Simulation summary

## GaZnTi4C2 [P-6m2]
GGA-PBEsol results
conventional cell volume (8 atoms): 107.1 Å³

## Pt4Rh2Mo [C2/m]
r²SCAN results
conventional cell volume: 207.1 Å³
number of formula units Z: 2

## Sn4SeS3 [Pm-3m]
PET-OMat-S (machine-learned potential) results
conventional cell volume: 205.7 Å³
number of formula units Z: 1
volume per atom: 25.71 Å³

## K3SbS4 (potassium tetrathioantimonate) [Cmc21]
HSEsol results
conventional cell volume: 916.8 Å³
number of atoms in the cell: 32

## Ag2Rb2SeTe [P-6m2]
r²SCAN results
conventional cell volume: 192.9 Å³
number of atoms in the cell: 6

## NpCd2PbO6 [R3]
r²SCAN results
conventional cell volume (hexagonal axes): 453.0 Å³
number of atoms in the cell: 30

## Cs2SbF5 [Cmcm]
r2SCAN+rVV10 results
conventional cell volume: 653.8 Å³
number of atoms in the cell: 32
volume per atom: 20.43 Å³

## SrMgTi2N4 [P4mm]
r²SCAN results
conventional cell volume: 108.2 Å³
number of formula units Z: 1
volume per atom: 13.52 Å³

## SnGeSSe3 [P21/m]
optPBE-vdW results
conventional cell volume: 303.6 Å³
number of atoms in the cell: 12
volume per atom: 25.30 Å³

## Y6Pd2Li3Ag [I4mm]
BEEF-vdW results
conventional cell volume: 573.2 Å³
number of atoms in the cell: 24
volume per atom: 23.88 Å³

## Al5NAs4 [R3m]
GGA-PBEsol results
conventional cell volume (hexagonal axes): 605.0 Å³
number of formula units Z: 3

## MgCuGa [P-62m]
HSE results
conventional cell volume (Z = 3): 147.8 Å³

## Al5W [P6322]
PET-OMat-S (machine-learned potential) results
conventional cell volume: 184.8 Å³
number of atoms in the cell: 12

## Ru2BaGe2 [Fddd]
r²SCAN results
conventional cell volume (40 atoms): 865.2 Å³

## rock-salt LiCl [Fm-3m]
WC results
conventional cell volume: 130.6 Å³
number of atoms in the cell: 8

## SrCs2I4 [Pbam]
r²SCAN results
conventional cell volume: 749.1 Å³
number of atoms in the cell: 14